Simulation summary

| Formula | Functional | Remark | Result |
|---|---|---|---|
| La$_4$O$_4$Se$_3$(110) (Amm2)/Si(110) (Fd$\bar{3}$m) junction | r2SCAN+rVV10 | - | work of separation 1.80 J/m²; shortest distance across 1.62 Å; interface dipole -1.15 eV |
| BeS(111)B (F$\bar{4}$3m)/InGaO$_3$(0001) (P6$_3$/mmc) junction | r2SCAN+rVV10 | - | work of separation 1.59 J/m²; shortest distance across 1.51 Å; interface dipole 0.128 eV |
| film of CuZn(110) on ZnO(10$\bar{1}$0) | r2SCAN+rVV10 | this method failed a lab check: a work of adhesion's change between two substrates | work of separation 1.42 J/m²; work of adhesion (at most twice the metal's surface energy) 1.42 J/m²; contact angle 97.0 degrees |
| R-3c GaF3(10-14) on Pm-3m KTaO3(110) | r2SCAN+rVV10 | - | work of separation 1.89 J/m²; shortest distance across 1.83 Å; interface dipole 2.64 eV |
| RbLuS$_2$(10$\bar{1}$1) (R$\bar{3}$m)/MgGeP$_2$(110) (I$\bar{4}$2d) junction | r2SCAN+rVV10 | - | work of separation 0.560 J/m²; shortest distance across 2.30 Å; interface dipole -2.21 eV |
| PtSi(100) (Pnma)/Ta(110) (Im$\bar{3}$m) junction | r2SCAN+rVV10 | - | work of separation 4.15 J/m²; shortest distance across 2.40 Å; contact potential 0.128 eV |
| P-3m1 CaMg2Sb2(0001) on P42/mnm TiO2(101), fit 3 | r2SCAN+rVV10 | - | work of separation 0.944 J/m²; shortest distance across 2.00 Å; interface dipole -0.597 eV |
| Te$_2$SO$_7$(110) (Pmn2$_1$)/PbO(100) (Pbcm) junction | r2SCAN+rVV10 | - | work of separation 0.30 J/m²; shortest distance across 3.05 Å; interface dipole 0.75 eV |
| FeSi$_2$(110) (Cmce)/Cu$_2$MgSiS$_4$(010) (Pmn2$_1$) junction | r2SCAN+rVV10 | - | work of separation 1.14 J/m²; shortest distance across 2.34 Å; interface dipole 0.65 eV |
| Y$_5$Ge$_3$(0001) (P6$_3$/mcm)/Pt$_2$B(0001) (P6$_3$/mmc) junction | r2SCAN+rVV10 | - | work of separation 3.83 J/m²; shortest distance across 2.55 Å; contact potential -3.08 eV |
| K(110) (Im$\bar{3}$m)/BaWO$_4$(112) (I4$_1$/a) junction | r2SCAN+rVV10 | this method failed a lab check: work of separation | work of separation 0.444 J/m² |
| P-3m1 PtTe2(0001) on Pnma SrGd2O4(001) | r2SCAN+rVV10 | this method failed a lab check: work of separation | work of separation 0.49 J/m² |
| tetragonal copper tungsten sulfide (001)/tetragonal copper zinc germanium sulfide (001) junction | r2SCAN+rVV10 | - | work of separation 0.69 J/m²; shortest distance across 2.30 Å; interface dipole -0.65 eV |
| BaTiO$_3$(11$\bar{2}$0) (R3m)/BaAu$_2$O$_4$(110) (I4$_1$/a) junction | r2SCAN+rVV10 | - | work of separation 1.29 J/m²; shortest distance across 1.97 Å; interface dipole 0.24 eV |
| R-3m YOF(01-12) on P4/nmm SrTiN2(001), fit 2 | r2SCAN+rVV10 | - | work of separation 0.537 J/m²; shortest distance across 2.54 Å; interface dipole 0.444 eV |
| Pnma Ni2Si(100) on P63/mmc V2GaC(0001) | r2SCAN+rVV10 | - | work of separation 4.72 J/m²; shortest distance across 2.38 Å; contact potential -0.341 eV |